CoPd₄Pt₃ (C2/m, no. 12) by r²SCAN => size of the spin moment per cobalt atom with spin-orbit interaction included 2.30 μ_B, size of the spin moment per palladium atom with spin-orbit interaction included 0.33 μ_B, total spin magnetic moment with spin-orbit coupling 4.11 μB per formula unit
Cl₈CsNpPb₂ (P1̄, no. 2) by r2SCAN+U => size of the spin moment per neptunium atom with spin-orbit interaction included 3.57 μ_B, total spin magnetic moment with spin-orbit coupling 3.88 μB per formula unit
CoHf₃N (Cmcm, no. 63) by r²SCAN => size of the spin moment per cobalt atom with spin-orbit interaction included 0.96 μ_B, total spin magnetic moment with spin-orbit coupling 0.71 μB per formula unit
Ba₃MgO₉Pu₂ (P3̄m1, no. 164) by r²SCAN => size of the spin moment per plutonium atom with spin-orbit interaction included 2.56 μ_B
Fe₂Pd₈Pt (Immm, no. 71) by r²SCAN => size of the spin moment per iron atom with spin-orbit interaction included 3.55 μ_B, size of the spin moment per platinum atom with spin-orbit interaction included 0.26 μ_B, total spin magnetic moment with spin-orbit coupling 9.50 μB per formula unit
MnFeCoSb (F-43m) by r²SCAN => size of the spin moment per manganese atom with spin-orbit interaction included 3.30 μ_B, size of the spin moment per iron atom with spin-orbit interaction included 0.90 μ_B, size of the spin moment per cobalt atom with spin-orbit interaction included 1.06 μ_B, total spin magnetic moment with spin-orbit coupling 5.04 μB per formula unit
SrFePuO5 (C2/c) by r2SCAN+U => size of the spin moment per iron atom with spin-orbit interaction included 3.75 μ_B, size of the spin moment per plutonium atom with spin-orbit interaction included 2.55 μ_B
YFe2I8 (C2/m) by r2SCAN+U+rVV10 => size of the spin moment per iron atom with spin-orbit interaction included 3.68 μ_B
CrMnPt₆ (P6̄m2, no. 187) by r²SCAN => size of the spin moment per chromium atom with spin-orbit interaction included 3.16 μ_B, size of the spin moment per manganese atom with spin-orbit interaction included 4.08 μ_B
GeHgI₆Np (P312, no. 149) by r2SCAN+rVV10 => size of the spin moment per neptunium atom with spin-orbit interaction included 3.07 μ_B
AmBa₃MnS₆ (R3̄c, no. 167) by r2SCAN+rVV10 => size of the spin moment per manganese atom with spin-orbit interaction included 3.84 μ_B, size of the spin moment per americium atom with spin-orbit interaction included 5.64 μ_B, total spin magnetic moment with spin-orbit coupling 9.85 μB per formula unit
Br₃IV (Pmn2₁, no. 31) by r2SCAN+U+rVV10 => size of the spin moment per vanadium atom with spin-orbit interaction included 1.07 μ_B, total spin magnetic moment with spin-orbit coupling 1.01 μB per formula unit
Bi₂MnZr₆ (P6̄2m, no. 189) by r²SCAN => size of the spin moment per manganese atom with spin-orbit interaction included 3.03 μ_B
Fe2Ni6Pt (C2/m) by r²SCAN => size of the spin moment per iron atom with spin-orbit interaction included 3.15 μ_B, size of the spin moment per nickel atom with spin-orbit interaction included 0.78 μ_B, size of the spin moment per platinum atom with spin-orbit interaction included 0.35 μ_B, total spin magnetic moment with spin-orbit coupling 10.70 μB per formula unit
Br₈Ge₂MnSn (P1̄, no. 2) by r2SCAN+U+rVV10 => size of the spin moment per manganese atom with spin-orbit interaction included 4.53 μ_B
Bi3CrO7 (C2221) by r2SCAN+U => size of the spin moment per chromium atom with spin-orbit interaction included 2.07 μ_B